Calculated properties

Q: What does r2SCAN give for Ga₃IrSr (Cmcm)?
A: The average Sr Bader charge is 1.39 e, the average Ir Bader charge is -1.37 e and the average Ga Bader charge is -0.01 e.

Q: What does r2SCAN give for Zn₂Au₃Li₃ (Immm)?
A: The width of the photon-energy range with hyperbolic dispersion is 0.00 eV and the absorptive part ε2 of the interband dielectric function averaged from 800 to 2500 nm is 46.

Q: What does PET-OMat-S (machine-learned potential) give for MoTa₂Ti (P4/mmm)?
A: The ΔHf is -0.06 eV atom⁻¹.

Q: What does PBEsol give for the (11-20) surface of MgAcReO6 (P312) (10.5 Å film)?
A: The surface ionization potential is 6.33 eV.

Task: estimate the r2SCAN result for MoLu₂Ba₃O₉ (P3̄m1).
Answer: calculated min. direct gap 1.93 eV

Q: What does r2SCAN give for GaGdF₆ (R3̄)?
A: The average QTAIM atomic volume of Gd is 15.0 Å³, the average QTAIM atomic volume of Ga is 6.4 Å³ and the average QTAIM atomic volume of F is 16.2 Å³.

Q: What does r2SCAN give for V4SnC2As (P-6m2)?
A: The DOS(EF) is 0.52 per eV per atom.

Task: estimate the PBEsol result for PdUSb₂ (P4/nmm).
Answer: electronic density of states near the Fermi level (within about 0.4 eV) 1.771 states/eV per atom and maximum site-projected spin moment 1.773 μ_B

Task: estimate the r²SCAN with HSE06 band edges result for interstitial H in MgZn7O8 (P3m1) (in the growth that favours it most).
Answer: formation energy in the +1 charge state with the Fermi level at the valence band maximum -0.90 eV and formation energy in the 0 charge state with the Fermi level at the valence band maximum 1.87 eV

Q: What does HSE06 give for RbTaCl6 (C2/m)?
A: The calculated VBM–CBM gap is 3.88 eV.

Task: estimate the optB88-vdW result for GaVTa (Imma).
Answer: calculated VBM–CBM gap 0.00 eV

Task: estimate the r2SCAN result for Gd2S3 (Pnma) (at 600 K).
Answer: ω at 50% κph accumulation 49 cm-1 and ω at 90% κph accumulation 128 cm-1